[PBEsol] LaScTaNbO8 (I-4): conventional cell volume = 293.6 Å³, number of formula units Z = 2, volume per atom = 12.23 Å³
[SCAN+rVV10] CoIr3 (Pm-3m): volume of the conventional unit cell = 50.91 Å³, number of formula units Z = 1
[r2SCAN] Hf5ZrS3 (R3): unit cell volume (hexagonal axes) = 525.8 Å³, number of atoms in the cell = 27
[PET-OMat-S (machine-learned potential)] CuInSn (P42/mmc): volume of the unit cell (6 atoms) = 132.9 Å³
[PBE] wurtzite aluminum antimonide (P63mc): volume of the unit cell = 121.0 Å³, number of formula units Z = 2
[PET-OMat-S (machine-learned potential)] V4Ir6AlIn (I4/mmm): cell volume V = 348.2 Å³, number of formula units Z = 2, volume per atom = 14.51 Å³
[r2SCAN] Sr2NiRuO6 (Fm-3m): cell volume V (40 atoms) = 472.4 Å³, volume per atom = 11.81 Å³
[r2SCAN+U] SrCu2O4 (I41/a): volume of the conventional unit cell (28 atoms) = 336.0 Å³